First-principles data

- intermetallic NbCrMnGa (F-43m): r²SCAN + spin-orbit coupling spin magnetisation 0.63 T
- intermetallic NiPt2Cu2 (C2/m): r²SCAN + spin-orbit coupling spin magnetisation 0.21 T